compound & space group & functional & magnetic moment [μB/formula unit] \\
\hline
TiVSb & P-3m1, #164 & r2SCAN meta-GGA & 0.2 \\